Calculated properties

| crystal | symmetry | method | result |
|---|---|---|---|
| Fe2RhCo | Fm-3m | MACE-MPA-0 (machine-learned potential) | volume of the conventional unit cell (16 atoms) 203.8 Å³ |
| CsCaLaI6 | #149 | DFT-PBEsol | unit cell volume 465.0 Å³; number of atoms in the cell 9; volume per atom 51.67 Å³ |
| MnP-type vanadium monosulfide | - | DFT-r2SCAN | volume of the unit cell 108.0 Å³; number of formula units Z 4 |
| CdZn2SSe2 | #119 | DFT-HSE06 | unit cell volume 285.8 Å³; number of formula units Z 2 |
| AgAlTe2 (silver aluminum telluride) | #31 | r2SCAN+rVV10 | unit cell volume 244.0 Å³; number of atoms in the cell 8 |
| RhAl15Bi8As8 | #5 | r2SCANh | unit cell volume (64 atoms) 1703 Å³ |
| MgZn3S2Se2 | #25 | DFT-PBEsol | unit cell volume (8 atoms) 172.7 Å³ |
| SrZn2AlGe | #42 | HSEsol | volume of the unit cell 400.0 Å³; number of atoms in the cell 20 |
| Mg4Te3Se | #38 | BEEF-vdW | cell volume V 547.3 Å³; number of formula units Z 2 |
| PtAu2Cl4 | #12 | r2SCAN+rVV10 | cell volume (Z = 2) 327.3 Å³ |
| ZrHfO4 | #115 | PET-MAD-S 1.6 (machine-learned potential) | cell volume V 67.25 Å³; number of atoms in the cell 6; volume per atom 11.21 Å³ |
| Hf5C5O2 | #12 | AM05 | cell volume (24 atoms) 284.4 Å³ |
| V2CO | P-6m2 | DFT-PBE | unit-cell volume (Z = 1) 36.02 Å³ |
| orpiment (arsenic(III) sulfide) | #14 | r2SCAN0 | unit cell volume 520.4 Å³; number of atoms in the cell 20; volume per atom 26.02 Å³ |
| NaMg4VO7 | #186 | PBE+U | conventional cell volume (Z = 2) 316.7 Å³ |
| MnCo4Ga3 | #123 | DFT-PBEsol | unit cell volume 91.12 Å³; number of formula units Z 1; volume per atom 11.39 Å³ |
| OsSi (osmium monosilicide) | #221 | DFT (LDA) | unit cell volume (2 atoms) 24.88 Å³ |
| Ag3Zn3Sn2 | #6 | MACE-MPA-0 (machine-learned potential) | unit-cell volume (Z = 1) 156.9 Å³; volume per atom 19.62 Å³ |
| Nb2ZnC | #194 | DFT-r2SCAN | unit cell volume 116.2 Å³; number of atoms in the cell 8 |
| CoNiBe3 | #123 | DFT-r2SCAN | unit cell volume 84.30 Å³; number of atoms in the cell 10; volume per atom 8.430 Å³ |
| HoFe2B2 | I4/mmm | DFT-r2SCAN | unit cell volume 115.5 Å³; number of formula units Z 2 |
| Li2InPb | #225 | DFT-PBE | conventional cell volume 337.1 Å³; number of atoms in the cell 16; volume per atom 21.07 Å³ |
| Sn2SiSe3S | #9 | DFT-r2SCAN | volume of the unit cell 819.5 Å³; number of atoms in the cell 28 |
| Na2Fe3PdO6 | #166 | PBE+U | volume of the unit cell (hexagonal axes, Z = 3) 536.4 Å³ |
| Li3Bi | P63/mmc | DFT-HSE06 | volume of the unit cell (8 atoms) 166.1 Å³; volume per atom 20.76 Å³ |
| Ta2Ni5Pd5 | #47 | EAM (force field) | cell volume V (12 atoms) 165.3 Å³ |
| Ti3Ir2PdAl3 | P-62m | TM | cell volume 135.9 Å³; number of atoms in the cell 9; volume per atom 15.10 Å³ |
| C14 Laves phase TaCo2 | - | DFT-r2SCAN | conventional cell volume (12 atoms) 148.1 Å³ |
| Y3HO3ClF | #164 | r2SCAN+rVV10 | unit cell volume 274.1 Å³; number of formula units Z 2; volume per atom 15.23 Å³ |
| MoTc4N3 | P-6m2 | DFT-PBEsol | unit cell volume 85.76 Å³; number of atoms in the cell 8; volume per atom 10.72 Å³ |
| Pd2GeSi | #11 | DFT-PBEsol | volume of the conventional unit cell 124.2 Å³; number of formula units Z 2 |
| SrZrPd6 | #123 | DFT-r2SCAN | volume of the unit cell 138.2 Å³; number of atoms in the cell 8 |